According to r²SCAN+rVV10, Sc3BiS6 (space group P21/m) has a unit-cell volume (20 atoms) of 414.8 Å³.

According to r2SCAN, HfV2TiN2 (space group Pm, monoclinic) (remark: doubtful: the cell's symmetry or starting geometry may have kept it from a lower structure) has a unit-cell volume of 72.84 Å³, a number of atoms in the cell of 6 and a volume per atom of 12.14 Å³.

At the rev-vdW-DF2 level, LiSbS2 (space group R-3m, rhombohedral) shows a unit-cell volume (hexagonal axes) of 243.0 Å³ and a number of atoms in the cell of 12.

According to r2SCAN, Li2Tl2SiO4 (space group I-42m) has a unit-cell volume of 288.0 Å³, a number of atoms in the cell of 18 and a volume per atom of 16.00 Å³.

At the r2SCAN level, Na2AuPO4 (space group I-42m, tetragonal) shows a unit-cell volume of 219.4 Å³ and a number of atoms in the cell of 16.

At the PBE level, ZrGeSiO6 (space group P2) shows a unit-cell volume (Z = 1) of 168.4 Å³.

According to r²SCAN+U, Na2CrF4 (space group P21/c, monoclinic) has a unit-cell volume of 177.0 Å³ and a number of formula units Z of 2.

According to r²SCAN+rVV10, TlLuMgS3 (space group P21/m, monoclinic) has a unit-cell volume of 268.1 Å³ and a number of formula units Z of 2.

According to SevenNet-l3i5 (machine-learned potential), Co2AlSi2 (space group P-3m1, trigonal) has a unit-cell volume (Z = 1) of 61.97 Å³ and a volume per atom of 12.39 Å³.

According to r2SCAN, IrInO4 (space group I41md, tetragonal) has a unit-cell volume (24 atoms) of 281.2 Å³.

According to PET-OMat-S (machine-learned potential), TaCoSi2 (space group Pmmm, orthorhombic) has a unit-cell volume (Z = 1) of 53.29 Å³.

At the HSEsol level, Li2LaInO4 (space group I-42m, tetragonal) shows a unit-cell volume (Z = 2) of 193.8 Å³.

According to PBE+U, AgMnVO5 (space group Pmn21) has a unit-cell volume (Z = 2) of 223.4 Å³ and a volume per atom of 13.96 Å³.

At the non-SCC DFTB (tight binding) level, SiC (space group I212121) shows a unit-cell volume (16 atoms) of 194.1 Å³.

At the HSE06 level, Hf2PbN (space group P63/mmc, hexagonal) shows a unit-cell volume of 137.8 Å³ and a number of atoms in the cell of 8.

According to r2SCAN, Pd7Sn3 (space group C2/m, monoclinic) has a unit-cell volume of 330.4 Å³, a number of atoms in the cell of 20 and a volume per atom of 16.52 Å³.

At the r2SCAN level, Ti3Sn (space group Cmcm, orthorhombic) shows a unit-cell volume of 288.2 Å³ and a number of formula units Z of 4.

At the r2SCAN level, Pd7RhS8 (space group P-4, tetragonal) shows a unit-cell volume of 277.4 Å³ and a number of formula units Z of 1.

At the PBE level, TaCr5N6 (space group C2/m, monoclinic) shows a unit-cell volume (24 atoms) of 207.1 Å³.

At the rev-vdW-DF2 level, GeBi2Te4 (space group R-3m, rhombohedral) shows a unit-cell volume (hexagonal axes) of 682.5 Å³ and a number of formula units Z of 3.

At the PBEsol level, grossite (CaAl4O7) shows a unit-cell volume of 596.9 Å³ and a number of atoms in the cell of 48.

At the PET-OMat-S+D3(BJ) (machine-learned potential) level, C20H14N2 (space group P-1, triclinic) shows a unit-cell volume of 668.3 Å³, a number of atoms in the cell of 72 and a volume per atom of 9.281 Å³.

According to r2SCAN, SrCoRhSi2 (space group P4/nmm, tetragonal) has a unit-cell volume (Z = 2) of 174.5 Å³.

At the PET-MAD-S 1.6+D3(BJ) (machine-learned potential) level, AlNH2 (space group Cm) shows a unit-cell volume of 79.87 Å³ and a number of formula units Z of 2.